## FeBe₅ (F4̄3m, cubic)
optB88-vdW+SOC results
remark: other calculations of this phase find no net moment
M_tot per f.u.: 1.34 Bohr magnetons

## rhombohedral bismuth ferrite
rev-vdW-DF2 results
remark: in its own antiferromagnetic order
magnetic moment: 0.00 μB/formula unit